First-principles data

Ti2CuAl3 (R-3m)
functional: DFT-PBEsol
density of electronic states g(E) within roughly 0.2 eV on either side of the Fermi level: 0.951 states/eV per atom
spin polarization around the Fermi energy: -4.78 %
G_VRH: 97.37 GPa
E_Hill: 233.1 GPa
second-order elastic constant C11: 256.2 GPa
second-order elastic constant C12: 53.05 GPa

Sc4MnZn (P-1)
functional: DFT (r2SCAN)
E_coh: 3.58 eV/atom
theoretical density: 3.96 g/cc

arsenic telluride (001) [C2/m]/magnesium selenide (100) [Fm-3m]
functional: r2SCAN+rVV10 with HSE06 band edges
E_v(film) - E_v(substrate): 0.582 eV
E_c(film) - E_c(substrate): -1.29 eV

Hf3S5Te (P31m), atomically thin sheet, 1-layer
functional: r2SCAN+D3(BJ)
CBM depth below vacuum: 4.9 eV

Co4AlGe3 (R3)
functional: DFT-PBEsol
G-modulus: 88 GPa
modulus of elasticity in tension: 228 GPa

CsLaS2 (R-3m), at 300 K
functional: r2SCAN+rVV10
frequency ω at which the normalized cumulative κ_L reaches 50%: 50 1/cm
frequency ω at which the normalized cumulative κ_L reaches 90%: 111 1/cm

Na2ZrSiO5 (P21/c)
functional: DFT (r2SCAN)
energy above hull (E_hull): 0.0 meV atom⁻¹
E_coh: 5.93 eV/atom
theoretical density: 3.61 g/cc
measured: Na2ZrSiO5 (orthorhombic): density = 3.605 g/cm³

Ca2AuO3 (C2/m)
functional: DFT-PBEsol
density of electronic states g(E) within roughly 0.4 eV on either side of the Fermi level: 0.089 states/eV per atom

InSn4Te5 (R-3m)
functional: DFT (r2SCAN)
G-modulus: 23 GPa
modulus of elasticity in tension: 59 GPa

KC6O3NH2Cl2 (P-1)
functional: r2SCAN+rVV10
E_f: -0.4 eV/atom

Y5PdCu4 (P4/mmm)
functional: DFT (r2SCAN)
bandwidth of hyperbolic dispersion: 0.00 eV
absorptive part ε_2 of the interband dielectric function averaged from 800 to 2500 nm: 29

Ga27As26N (P1)
functional: DFT (r2SCAN)
energy separation between the two highest valence bands: 0.00 eV

DyHBr2 (P63/mmc)
functional: LDA+U
V/N: 21 Å³ per atom

LuCuO3 (Pnma)
functional: DFT (r2SCAN)
average volume of lutetium atoms by Bader partitioning: 11.3 Å³
average volume of copper atoms by Bader partitioning: 8.0 Å³
average volume of oxygen atoms by Bader partitioning: 11.6 Å³

CaNiCoF6 (P42nm), at a temperature of 300 K
functional: r2SCAN+U
phononic part of the thermal conductivity for heat flow along the crystallographic a axis: 3.5 W/(m K)
κ_L,b: 3.5 W/(m K)
lattice thermal conductivity κ_l in the c direction: 5.0 W/(m K)

CaInAs (P4/nmm)
functional: r2SCAN+rVV10
As 4p-band center vs. E_F (occupied states): -1.50 eV

Sr3LaCr2O8 (Amm2)
functional: r2SCAN+U
electron density-of-states effective mass: 8.8 mₑ
CB effective density of states at 300 K: 6.6e+20 cm⁻³
energy difference from the first conduction band to the next with the same spin: 1.79 eV
hole effective mass: 2.7 mₑ
hole DOS effective mass: 8.0 mₑ
effective density of states in the valence band at 300 K: 5.7e+20 cm⁻³

tin/aluminum nitride (10-10)
functional: DFT (r2SCAN)
energy per unit interface area: 1.83 J m-2

MgTi4Ru5 (P4/mmm), 99Ru Mössbauer resonance
functional: DFT (r2SCAN)
⟨δ⟩ relative to Ru metal: -0.05 mm/s

Cu2Ga2TeS3 (C2)
functional: DFT (r2SCAN)
phonon contribution to the Helmholtz free energy (T = 50 K): 35 meV atom⁻¹
phonon contribution to the Helmholtz free energy (T = 100 K): 31 meV atom⁻¹
phonon contribution to the Helmholtz free energy (T = 200 K): 12 meV atom⁻¹
phonon contribution to the Helmholtz free energy (T = 298 K): -16 meV atom⁻¹
phonon contribution to the Helmholtz free energy (T = 600 K): -146 meV atom⁻¹
phonon contribution to the Helmholtz free energy (T = 1000 K): -377 meV atom⁻¹

AlSc2Ga2N5 (R-3m)
functional: DFT-PBEsol
total (electronic + ionic) dielectric constant: 47

BaSb2O6 (barium antimonate) (C2/c)
functional: SevenNet-0 (machine-learned potential)
E_f: -1.9 eV/atom

CeZnCd (P63/mmc)
functional: SevenNet-l3i5 (machine-learned potential)
G_VRH: 29.21 GPa
E_Hill: 74.73 GPa
second-order elastic constant C11: 120.0 GPa
second-order elastic constant C12: 55.46 GPa
second-order elastic constant C13: 33.15 GPa
second-order elastic constant C33: 62.13 GPa

Hf3NiRh2Ga2Al (Amm2)
functional: DFT (r2SCAN)
ε″ (interband, 3 eV): 17
ε″ (interband, 5 eV): 12